With r2SCAN+rVV10, we obtain for C₂₀H₁₇GeN (P-1) a heat of formation of 0.0 eV/atom.
With MACE-MPA-0 (machine-learned potential), we obtain for B₄CoFeNi₂ (Pm) a heat of formation of -0.3 eV/atom.
Calculations on In₇LaMg₅ (Imm2) with r2SCAN yield a heat of formation of -0.2 eV/atom.
Calculations on calcium diselenite (C2/c) with r2SCAN yield a heat of formation of -1.6 eV/atom.
With HSE06+D3, we obtain for Ba₂BiFeS₅ (Pnma) a heat of formation of -1.5 eV/atom.
With r2SCAN, we obtain for AgCo₃La₃ (P6₃/m) a heat of formation of 0.0 eV/atom.
With r2SCAN+rVV10, we obtain for AgTa₂Te₆Y (P-1) a heat of formation of -0.6 eV/atom.
With r2SCAN, corrected for spin-orbit coupling, we obtain for AsSe₂Tl (P2₁/c) a heat of formation of -0.3 eV/atom.
Calculations on Al₆Au₃Co (P3m1) with HSE06 (remark: doubtful: it includes the strain energy of another functional's geometry) yield a heat of formation of -0.4 eV/atom.
With r2SCAN, we obtain for C₂TaW (P4/mmm) a heat of formation of -0.2 eV/atom.
Calculations on AgLa₂Rh₄Sb₃ (P-4m2) with r2SCAN yield a heat of formation of -0.8 eV/atom.
With PET-OMat-S (machine-learned potential), we obtain for Cr₅Pt (Cmmm) a heat of formation of 0.1 eV/atom.
Calculations on AuCo₄Se₈ (F-43m) with r2SCAN yield a heat of formation of -0.3 eV/atom.
Calculations on Al₃CeEuO₇ (Cmm2) with r2SCAN+U yield a heat of formation of -3.5 eV/atom.
With r2SCAN, we obtain for InLa₃O₆ (Cmc2₁) a heat of formation of -3.2 eV/atom.
With r2SCAN, we obtain for O₁₂Pu₃Rb₄Y (I4/mmm) a heat of formation of -2.7 eV/atom.
Calculations on MgScTl₂ (P4/mmm) with r2SCAN yield a heat of formation of -0.2 eV/atom.
With r2SCAN, we obtain for L21 GeRu₂V a heat of formation of -0.4 eV/atom.
With r2SCAN+rVV10, we obtain for Rb2HgS2 (Pbcm) a heat of formation of -1.0 eV/atom.
Calculations on CaCrF₄ (I4/mcm) with r2SCAN+U yield a heat of formation of -3.5 eV/atom.